At the optB88-vdW level, neutral V_S in In₄Se₃S (#164) (simulation box of 48 atoms) shows a calculated largest gap near E_F of 0.482 eV and a calculated energy gap between occupied and unoccupied states of 0.482 eV.
At the r2SCAN meta-GGA level, LaTi₄Se₈ (#166) shows a V/N of 25 A^3/atom.
According to r2SCAN meta-GGA, Bi2SiO5 (Pnma) has a conduction-band effective mass of 1.20 mₑ.
According to r2SCAN meta-GGA, interstitial N in TiS (P63/mmc) has a binding energy for single-N insertion of -1.08 eV, a relaxation volume of one N interstitial of 12.2 Å3 and a change in total magnetization of the cell upon insertion of one N atom of 2.51 μ_B.
At the r2SCAN meta-GGA level, the (101) surface of CoN2 (Pnnm) shows a surface energy of 1.1 J/m2.
At the r2SCAN meta-GGA level, La3Pt2Cu2Si4 (Immm) shows a worst-axis ρ_0λ of 25.3 ×10⁻¹⁶ Ω m².
At the r2SCAN+U+rVV10 level, CuMg₄O₅ (#2) shows a formation energy per atom of -2.6 eV/atom.
At the r2SCAN meta-GGA level, NiIr2Sn3 (P-6m2) shows a formation energy per atom of 0.0 eV/atom.
According to r2SCAN meta-GGA, MgZn₃W₄O₁₆ (#3) has a calculated band-gap energy of 3.4 eV.
According to r2SCAN+rVV10 shifted to the HSE06 gap, KCuP₂Se₅ (#14) has a refractive index along the b axis at 589 nm of 2.67, a 589 nm refractive index along an indicatrix axis inclined at 8° to a of 2.85 and a principal refractive index at 589 nm (axis nearly normal to the ab plane) of 2.94.
According to r2SCAN meta-GGA, kesterite Cu₂BeSnSe₄ has a bulk modulus K of 68 GPa.
At the r2SCAN+rVV10 and r2SCAN level, Ba₂ZnSbP (#11) shows a hole Fröhlich parameter α_h of 0.877, an E_bind of the hole polaron of 17 meV, a hole-polaron mass m_pol of 0.29 mₑ and an average longitudinal optical (LO) phonon energy of 20 meV.
At the r2SCAN+rVV10 level, Ba₂AsI (#166) shows a density of 4.80 g/cm3, a formation energy with respect to competing phases of -69 meV atom⁻¹ and a cohesive energy of 4.00 eV/atom.
According to r2SCAN meta-GGA, Ca₂Pd₂Ag (#71) has a density of states at the Fermi level of 0.30 per eV per atom.
At the r2SCAN meta-GGA level, Ti5CuSb2 (I4/mcm) shows a total magnetic moment per atom of 0.0 μ_B/atom.
According to r2SCAN meta-GGA, melilite-type Ba₂MgGe₂O₇ has a frequency of the most intense IR-active phonon of 314 1/cm, an infrared intensity I_IR of the strongest IR-active phonon of 1332 km/mol, a total infrared intensity of 6172 km/mol and an ω_LO,max of 853 1/cm.
According to r2SCAN + spin-orbit coupling, diamond cubic Si (Fd-3m) (remark: The undoped crystal's own electrons and holes change the coefficient by 10 μV/K or more up to 10¹⁹ per cm³ at 900 K, and the second set's often at heavier doping and lower temperature too. Those values hang on the gap, and on giving electrons and holes the same relaxation time. r2SCAN usually makes a gap too narrow. HSE06 gives these bands a gap of 1.13 eV) has an intrinsic σ/τ at 600 K of 0.0092 ×10¹⁸ per Ω m s and an intrinsic σ/τ at 900 K of 0.20 ×10¹⁸ per Ω m s.
At the r2SCAN meta-GGA level, the (111) face of MnNi₆Ge (#225) shows a surface energy of 1.9 J/m2.
At the r2SCAN+rVV10 level, the (001) face of Li₂MgCl₄ (#74) shows a surface energy of 0.4 J/m2.
According to r2SCAN meta-GGA, half-Heusler LuNiSb (F-43m) has a Froehlich coupling parameter of the electron polaron of 0.195, a binding energy of the electron polaron of 4.8 meV, a hole Fröhlich parameter α_h of 0.118, an E_bind of the hole polaron of 2.9 meV, a hole-polaron mass m_pol of 0.31 mₑ and an average longitudinal optical (LO) phonon energy of 25 meV.
According to r2SCAN+rVV10, InGaSb₂(100) [zincblende (110)] covered by CdTe(110) (remark: not checked against measurements) has a VBM of CdTe relative to InGaSb₂ of -0.79 eV and a CBM of CdTe relative to InGaSb₂ of 0.28 eV.
According to r2SCAN with HSE06's shift, glassy Ga–Se–S (29 at.% Ga, 55 at.% Se and 16 at.% S) (remark: a learned potential made the glass) has a n(1550 nm) of 2.575.
At the r2SCAN+U level, BaCu3Rh4O12 (Im-3) shows an absorption cross section per unit volume of a small sphere in water from 400 to 700 nm of 13 μm²/μm³ and an absorption cross section per unit volume of a small sphere in water from 700 to 1350 nm of 5.6 μm²/μm³.
At the r2SCAN meta-GGA level, the (10-10) surface of LiBeSb (P63mc) (ending in half a plane of Li over BeSb, from the bulk band edges) shows a CBM depth below vacuum of 1.9 eV.